When RbBiIF3 (C2/m) is calculated with r²SCAN, the calculated minimum direct band gap is 3.63 eV and the calculated band gap with SOC is 2.55 eV.
When SnGeO4 (Cmmm) is calculated with GGA-PBEsol, the cell volume per atom is 10.8 Å3/atom.
When Sn_Bi in rhombohedral BiAlO3 is calculated with r2SCAN with HSE06 band edges, the emission FWHM at 300 K for hole capture in charge state -1 is 0.61 eV.
When the (10-1) surface of Nb2PdSe6 (C2/m) (ending in Se over Se and Nb) is calculated with r2SCAN+rVV10, the work function φ is 5.43 eV.
We ran r²SCAN on NbCrCo (Amm2) and found that its Nb 4d PDOS at E_F (states/eV/Nb atom) is 0.87, its Cr 3d PDOS at E_F (states/eV/Cr atom) is 0.80 and its Co 3d PDOS at E_F (states/eV/Co atom) is 0.82.
We ran r2SCAN+rVV10 shifted to the HSE06 gap on K2AgI3 (Pnma) and found that its static index of refraction (electronic only) is 1.90, its electronic dielectric constant is 3.61, its optical constant n at 589 nm is 1.96, its long-wavelength refractive-index anisotropy is 0.007, its refractive-index anisotropy at 589 nm is 0.011 and its Abbe number is 21.
We ran r2SCAN+rVV10 shifted to the HSE06 gap on BaPb2S3 (Immm) and found that its n_a(589 nm) is 3.30, its n_b(589 nm) is 3.84 and its RI at 589 nm (along c) is 3.26.
When Na2AuZn3 (R-3m) is calculated with r²SCAN, the mean imaginary dielectric constant ε₂ due to interband transitions at wavelengths of 800 to 2500 nm is 39.
We ran r²SCAN on Hf2Ga3 (P-1) and found that its near-Fermi-level density of states (DOS, window half-width ≈ 0.2 eV) is 0.519 states/eV per atom.
We ran HSE06+SOC on SrAuScSe3 (P2_1/m) and found that its undoped Seebeck coefficient along the third-best conducting direction at 300 K is -38 μV/K, its undoped Seebeck coefficient along the third-best conducting direction at 600 K is 90 μV/K and its undoped Seebeck coefficient along the third-best conducting direction at 900 K is 82 μV/K.
We ran r2SCAN+rVV10 on hexagonal ZnIn2S4 (P-3m1) (at 300 K) and found that its median speed of the phonons responsible for heat conduction along the hardest heat-flow direction is 1.7 km s⁻¹ and its median heat-carrier lifetime in the least thermally conductive direction is 52 ps.
When Sc6NiRu5 (Immm) is calculated with r²SCAN, the unscreened Drude plasma energy is 5.95 eV, the smallest eigenvalue of the unscreened plasma frequency tensor is 5.58 eV, the lowest plasmon energy ħω_pl is 11.12 eV, the solar absorptance of an opaque sample is 42 %, the visible light transmittance of a 10 nm film is 35 % and the width of the hyperbolic frequency range is 0.00 eV.
When In2AlN3 (Pm) is calculated with HSE, the calculated energy gap is 1.49 eV.
When P42/mnm MgF2(101) on Pnma GeS(100) is calculated with r2SCAN+rVV10, the separation work is 0.283 J m⁻², the shortest interatomic distance across the interface is 2.89 Å and the dipole potential step across the interface is 0.0848 eV.
When SrGaSn3 (C2/m) is calculated with r²SCAN, the unscreened Drude plasma energy is 4.74 eV, the smallest eigenvalue of the unscreened plasma frequency tensor is 2.34 eV, the lowest plasmon energy ħω_pl is 12.35 eV, the Q_LSP (−ε′/ε″) at 633 nm is 0.32, the solar absorptance of an opaque sample is 33 % and the visible light transmittance of a 10 nm film is 19 %.
When Cu4SnGeS6 (Cm) (+3% isotropic strain within the (100) plane) is calculated with PET-OMat-S (machine-learned potential), the lowest optical phonon frequency at Γ (imaginary shown as negative) is 52.77 cm^-1.
We ran r2SCAN+rVV10 with HSE06 band edges on a perovskite GdScO3(001)/tetragonal SnO2(100) junction (remark: 4f levels left out) and found that its E_v(GdScO3) - E_v(SnO2) is -0.14 eV and its E_c(GdScO3) - E_c(SnO2) is 3.28 eV.
We ran r²SCAN on Ba3WN3 (P63/m) (no spin) and found that its cell volume per atom is 24.6 Å3/atom.
We ran r²SCAN on Zr3Fe4Sn4 (Pnma) and found that its average partial charge on zirconium by Bader partitioning is 1.31 e, its average partial charge on iron by Bader partitioning is -0.20 e and its average partial charge on tin by Bader partitioning is -0.78 e.
When Sr6FeTi3O14 (P4mm) is calculated with r2SCAN+U, the Bader volume averaged over Sr sites is 16.0 Å^3, the Bader volume averaged over Fe sites is 6.7 Å^3, the Bader volume averaged over Ti sites is 6.6 Å^3 and the Bader volume averaged over O sites is 13.2 Å^3.
When BaMgP (P4/nmm) is calculated with r2SCAN+rVV10, the number of interstitial electrons per formula unit is 0.09.
When Cu4ZrSnS6 (Cm) is calculated with DFT-LDA (remark: doubtful: the gap is so narrow that the bands may be crossed or inverted), the calculated E_g^dir is 0.051 eV.
When Sc3TiGa12 (P4/mmm) is calculated with r²SCAN, the Bader volume averaged over Sc sites is 11.1 Å^3, the Bader volume averaged over Ti sites is 11.4 Å^3 and the Bader volume averaged over Ga sites is 18.3 Å^3.
When ZrCuAgZn (F-43m) is calculated with r²SCAN (remark: metallic, and in good metals electrons carry most of the heat), the bulk modulus divided by modulus of rigidity is 2.56, the compressional wave velocity is 4.76 km s⁻¹, the transverse wave speed c_T is 2.41 km s⁻¹, the mean acoustic wave velocity is 2.70 km s⁻¹, the Θ_D is 320 K and the κ_min is 0.84 W/m-K.
When the (010) facet of La3MoO7 (P2_12_12_1) (outermost layer O, subsurface O (out of 3 O), half a layer of La2Mo2, 2 O (out of 3 O), La4O6, O, 3 O and La2Mo2, from the bulk band edges) is calculated with r2SCAN+U, the surface IP is 4.36 eV.
When CeCo2Si2 (I4/mmm) is calculated with r²SCAN, the real part of the dielectric function at 633 nm is -1.1 and the imaginary part of the dielectric constant at a wavelength of 633 nm is 18.
When RhPt3Ga (Cmcm) is calculated with r²SCAN, the ω_p is 3.82 eV, the rms Fermi velocity ⟨v_F²⟩^(1/2) is 3.24 ×10⁵ m/s, the product of resistivity and mean free path is 12.3 ×10⁻¹⁶ Ω m², the ω_p,min is 1.88 eV, the maximum plasma energy ħω_p is 4.50 eV and the ρ_0λ along the best axis is 8.63 ×10⁻¹⁶ Ω m².
We ran r²SCAN on LaScPt2Zn2 (P-3m1) and found that its E_f is -0.96 eV atom⁻¹.
When Ca2YNbO6 (Pc) is calculated with r²SCAN, the Bader volume averaged over Ca sites is 11.6 Å^3, the Bader volume averaged over Y sites is 12.7 Å^3, the Bader volume averaged over Nb sites is 8.8 Å^3 and the Bader volume averaged over O sites is 14.3 Å^3.
When Pb2YRuO6 (C2/m) is calculated with HSE, the calculated minimum direct band gap is 1.97 eV.
When GeSi2O6 (C2/c) is calculated with r²SCAN, the highest lattice vibrational frequency is 1216 cm^-1, the frequency of the uppermost LO branch as q → 0 is 1216 cm^-1, the mean phonon frequency is 520 cm^-1, the Debye temperature from the first moment of the phonon density of states is 997 K, the widest phononic band gap is 176 cm^-1 and the zero-point energy is 96.7 meV/atom.
We ran r²SCAN on Co2RhIr3 (R-3m) and found that its magnitude of the Rh spin magnetic moment with spin-orbit coupling is 0.31 Bohr magnetons and its magnitude of the Ir spin magnetic moment with spin-orbit coupling is 0.26 Bohr magnetons.